Computed values

NW (space group P6_3mc) by DFT (PBE) → cell volume (4 atoms) 47.60 Å³
AgO2TeTl5 (space group P4/mmm) by GAM → volume of the unit cell (9 atoms) 300.8 Å³
Ga3Li (space group Pm-3m) by PET-OMAD-S (machine-learned potential) → unit cell volume (Z = 1) 63.45 Å³
Cl5Cs2ISn (space group I4mm) by r²SCAN+rVV10 → unit cell volume 594.0 Å³, number of atoms in the cell 18
Ba5In5Pb (space group P-6m2) by DFT (r2SCAN) → conventional cell volume 403.6 Å³, number of atoms in the cell 11
La3PrSn4O14 (space group R-3m) by DFT (r2SCAN) → unit-cell volume (hexagonal axes, Z = 3) 922.0 Å³
Cl3I2In5 (space group C2/m) by hybrid DFT (HSE06) → conventional cell volume 755.9 Å³, number of formula units Z 2, volume per atom 37.79 Å³
LaPPt (space group P-6m2) by PET-OMAD-S (machine-learned potential) → volume of the unit cell (Z = 1) 61.65 Å³